Computed values

compound & symmetry & functional & result \\
\hline
hexagonal Ca$_{3}$Ag$_{3}$Au$_{2}$ & P$\bar{6}$2m & r²SCAN & interband ε2 (0.5 eV) 53; interband ε2 (0.75 eV) 34; interband ε2 (1 eV) 28; interband ε2 (1.25 eV) 31; interband ε2 (1.5 eV) 21; interband ε2 (2 eV) 9.0 \\
tetragonal La$_{2}$Pt$_{3}$AuSb$_{4}$ & P$\bar{4}$m2 & r²SCAN & interband ε2 (0.5 eV) 61; interband ε2 (0.75 eV) 54; interband ε2 (1 eV) 28; interband ε2 (1.25 eV) 20; interband ε2 (1.5 eV) 17; interband ε2 (2 eV) 19 \\
tetragonal Ti$_{3}$S & I$\bar{4}$ & r²SCAN & interband ε2 (0.5 eV) 71; interband ε2 (0.75 eV) 51; interband ε2 (1 eV) 39; interband ε2 (1.25 eV) 37; interband ε2 (1.5 eV) 32; interband ε2 (2 eV) 24 \\
monoclinic Sr$_{3}$Hg$_{2}$Sb$_{4}$ & C2/m & r²SCAN+rVV10 & interband ε2 (0.5 eV) 6.0; interband ε2 (0.75 eV) 5.5; interband ε2 (1 eV) 7.1; interband ε2 (1.25 eV) 6.7; interband ε2 (1.5 eV) 8.2; interband ε2 (2 eV) 15 \\
tetragonal Hf$_{4}$FeCo$_{3}$ & I4/mmm & r²SCAN & interband ε2 (3 eV) 17; interband ε2 (5 eV) 12 \\
monoclinic YAu$_{6}$Ga & C2/m & r²SCAN & interband ε2 (0.5 eV) 55; interband ε2 (0.75 eV) 58; interband ε2 (1 eV) 54; interband ε2 (1.25 eV) 48; interband ε2 (1.5 eV) 34; interband ε2 (2 eV) 18 \\
monoclinic La$_{3}$NiC$_{4}$ & C2/m & r²SCAN & interband ε2 (0.5 eV) 35; interband ε2 (0.75 eV) 41; interband ε2 (1 eV) 36; interband ε2 (1.25 eV) 26; interband ε2 (1.5 eV) 18; interband ε2 (2 eV) 9.2 \\
tetragonal Sc$_{2}$Rh$_{5}$ZnSi$_{2}$ & P4/mbm & r²SCAN & interband ε2 (3 eV) 13; interband ε2 (5 eV) 8.6 \\